First-principles data

Crystal	Space group	Case	Functional	Half the trace of the surface stress tensor (tensile positive) [N/m]
Ba$_4$Hf$_3$O$_{10}$(001) slab	I4/mmm	O termination above Ba	r²SCAN	1.4